Simulation summary

crystal	symmetry	method	remark	result
VMo$_3$Ru$_4$	P$\bar{6}$m2	HSE06	doubtful	unit-cell volume 112.5 Å³; number of formula units Z 1
Hf$_2$PbAs$_3$	P$\bar{4}$m2	r²SCAN	-	cell volume (Z = 1) 125.2 Å³